DFT results

crystal  space group  system  functional  remark  result
Br₈Fe₂KTl  P1̄  -  HSE06 hybrid DFT  -  largest absolute integrated magnetization in any Fe atomic sphere 3.93 Bohr magnetons; largest absolute integrated magnetization in any Br atomic sphere 0.14 Bohr magnetons
Mg2C  Fm-3m  -  DFT (PBEsol)  doubtful  hole effective mass mh* harmonically averaged over directions 0.338 m_e
Nb₂Pd₃Se₈  Pbam  Va_Nb center, in the growth that favours it most  r2SCAN with HSE06 band edges  -  defect formation energy with EF halfway between the VBM and CBM 2.51 eV
LiNbRb₂S₄  Fddd  -  r2SCAN+rVV10  -  effective mass of holes in the a direction 1.3 m_e; hole effective mass along the c axis 1.8 m_e; hole effective mass along the b axis 5.5 m_e